Simulation summary

1. Ta4AlSi (space group P4/mcc): HSE03 density of states within about 0.4 eV of the Fermi level 0.482 states/eV per atom
2. BaCo2As2 (space group Fmmm): GGA-PBEsol (remark: doubtful: it relaxed to a cell whose proportions differ from the given one's by over 8%) density of states within about 0.4 eV of the Fermi level 0.830 states/eV per atom, highest zone-centre vibration of the computed cell 307.9 cm⁻¹
3. Ru5Pt4 (space group I4/mmm), Cu substituting for Pt, 1 in 12: r2SCAN+rVV10 density of states within about 0.4 eV of the Fermi level 0.954 states/eV per atom
4. ZrNbCN (space group Pmma): LDA density of states within about 0.4 eV of the Fermi level 0.312 states/eV per atom